Simulation summary

formula & space group & method & remark & result \\
\hline
Mn₂NiN & P6₃/mmc & DFT (r2SCAN) & metallic, and in good metals electrons carry most of the heat & B/G 1.74; v_l 6.21 km s⁻¹; shear wave velocity 3.54 km s⁻¹; average speed of sound 3.93 km s⁻¹; Θ_D 530 K; minimum lattice thermal conductivity κ_min 1.5 W/(m·K) \\
MnAl₂I₂Br₆ & C2/m & r2SCAN+U+rVV10 & - & electron band mass 40.00 m₀ \\